Simulation summary

BaSrTi2O6 (space group P4/mmm) was studied in MACE-MPA-0 (machine-learned potential), where its unit-cell volume (10 atoms) equals 126.8 Å³.
Mn5Co6Si (space group #71) was studied in MACE-MPA-0 (machine-learned potential), where its cell volume V equals 278.4 Å³ and its number of formula units Z equals 2.
Within B3LYP, Sr15Sn(CN2)16 (space group #160) is found to have a unit-cell volume (hexagonal axes) of 3385 Å³ and a number of atoms in the cell of 192.
Within DFT (PBEsol), Ba2Ca4Sr3Mg3 (space group C2/m) is found to have a unit cell volume (24 atoms) of 983.5 Å³ and a volume per atom of 40.98 Å³.
zinc-blende CdS was studied in DFT (PBE), where its cell volume V (Z = 4) equals 207.1 Å³.
Within PET-OMat-S (machine-learned potential), VRh (space group #51) is found to have a cell volume of 55.03 Å³ and a number of formula units Z of 2.
Cu3TaSe2S2 (space group Cmm2) was studied in DFT (PBE), where its volume of the unit cell equals 358.6 Å³, its number of formula units Z equals 2 and its volume per atom equals 22.41 Å³.
Ni2Ga2S5 (space group P63/mmc) was studied in rev-vdW-DF2, where its unit cell volume equals 321.6 Å³, its number of atoms in the cell equals 18 and its volume per atom equals 17.87 Å³.
Within DFT (PBE), AgCd2I7 (space group #24) is found to have a cell volume (40 atoms) of 6293 Å³.
TiAg4Al (space group #65) was studied in hybrid DFT (HSE06), where its cell volume (12 atoms) equals 199.8 Å³.
Within DFT (PBE), RuIr (space group #187) is found to have a conventional cell volume of 28.28 Å³ and a number of formula units Z of 1.
BaTi6O13 (space group #2) was studied in DFT (r2SCAN), where its unit cell volume equals 460.4 Å³, its number of atoms in the cell equals 40 and its volume per atom equals 11.51 Å³.
Within MACE-MPA-0+D3(BJ) (machine-learned potential), ordered Cd0.25Zn0.75O (space group #115) is found to have a unit cell volume (8 atoms) of 105.1 Å³.
Within r2SCAN+rVV10, CuMoS2 (space group #2) is found to have a unit cell volume of 250.9 Å³, a number of formula units Z of 4 and a volume per atom of 15.68 Å³.
Within HISS, Mg3Rh2PtIn3 (space group #189) is found to have a volume of the conventional unit cell of 157.2 Å³ and a number of formula units Z of 1.
Within MS-B86bl, TiFe3 (space group #221) (remark: doubtful) is found to have a volume of the unit cell (4 atoms) of 49.79 Å³ and a volume per atom of 12.45 Å³.
Within DFT (r2SCAN), Ce3RuSn6 (space group Cmcm) is found to have a unit cell volume of 1070 Å³ and a number of formula units Z of 4.
Within PBEsol+D3, K2GeCl6 (space group #87) (remark: doubtful) is found to have a cell volume of 449.5 Å³ and a number of formula units Z of 2.
Within DFT-LDA, YInAl2O6 (space group #155) is found to have a volume of the unit cell (hexagonal axes) of 289.9 Å³, a number of atoms in the cell of 30 and a volume per atom of 9.662 Å³.
Within DFT (r2SCAN), Cu3VSTe3 (space group #160) is found to have a unit cell volume (hexagonal axes, Z = 3) of 579.2 Å³ and a volume per atom of 24.13 Å³.
Within DFT-LDA, Pd2SeO (space group #69) is found to have a unit-cell volume of 509.6 Å³ and a number of atoms in the cell of 32.
Within HSE12, HgIn2Te4 (space group #111) is found to have a unit cell volume of 251.5 Å³, a number of formula units Z of 1 and a volume per atom of 35.93 Å³.
Within DFT (r2SCAN), Cu2ZnSe3 (space group #9) is found to have a volume of the conventional unit cell of 503.5 Å³ and a number of formula units Z of 4.
Within revTPSS, AgBiSe2 (space group #166) is found to have a conventional cell volume (hexagonal axes) of 387.8 Å³ and a number of atoms in the cell of 12.